Within r²SCAN+rVV10, Cs6YTe4 (P63mc) is found to have a convex hull distance ΔE_hull of 18 meV atom⁻¹, a cohesive energy Ec of 3.03 eV per atom, a calculated density of 4.02 g/cm^3 and a formation energy per atom including spin-orbit coupling of -1.298 eV per atom.
Within r²SCAN+rVV10, C5H5CdCl3N4 (P21/c) is found to have a convex hull distance ΔE_hull of 219 meV atom⁻¹, a cohesive energy Ec of 4.45 eV per atom and a calculated density of 2.37 g/cm^3.
Within r²SCAN+U, K2CoF5 (#47) is found to have a convex hull distance ΔE_hull of 27 meV atom⁻¹ and a calculated density of 2.87 g/cm^3.
LaC2BrO6 (C2/c) was studied in DFT-r2SCAN, where its convex hull distance ΔE_hull equals 63 meV atom⁻¹, its cohesive energy Ec equals 5.61 eV per atom and its calculated density equals 3.84 g/cm^3.
Within r²SCAN+rVV10, C18H24CuN2O16S2 (P-1) is found to have a convex hull distance ΔE_hull of 182 meV atom⁻¹, a cohesive energy Ec of 4.72 eV per atom and a calculated density of 1.88 g/cm^3.
Within DFT-r2SCAN, ZnScInO4 (#74) is found to have a convex hull distance ΔE_hull of 57 meV atom⁻¹, a cohesive energy Ec of 5.20 eV per atom and a calculated density of 5.58 g/cm^3.
Within r²SCAN+rVV10, Al2Si2O5(OH)4 (Cc) is found to have a convex hull distance ΔE_hull of 9 meV atom⁻¹, a cohesive energy Ec of 5.53 eV per atom and a calculated density of 2.65 g/cm^3. When it is measured, the density is 2.6 g/cm³ (nacrite).
Na3SbTe3 (P213) was studied in r²SCAN+rVV10, where its convex hull distance ΔE_hull equals 9 meV atom⁻¹, its cohesive energy Ec equals 2.73 eV per atom, its calculated density equals 4.40 g/cm^3 and its formation energy per atom including spin-orbit coupling equals -0.763 eV per atom.
ordered In0.875Al0.125Sb (#216) was studied in r²SCAN+rVV10, where its convex hull distance ΔE_hull equals 5 meV atom⁻¹, its cohesive energy Ec equals 2.99 eV per atom, its calculated density equals 5.52 g/cm^3 and its formation energy per atom including spin-orbit coupling equals -0.202 eV per atom.
K5BrO6 (#12) was studied in DFT-r2SCAN, where its convex hull distance ΔE_hull equals 266 meV atom⁻¹, its cohesive energy Ec equals 2.82 eV per atom and its calculated density equals 3.09 g/cm^3.
C15H12Cl4N4S4 (#15) was studied in r²SCAN+rVV10, where its convex hull distance ΔE_hull equals 326 meV atom⁻¹, its cohesive energy Ec equals 4.64 eV per atom and its calculated density equals 1.74 g/cm^3.
Within r²SCAN+rVV10, InGaS3 (#12) is found to have a convex hull distance ΔE_hull of 97 meV atom⁻¹, a cohesive energy Ec of 3.69 eV per atom and a calculated density of 4.03 g/cm^3.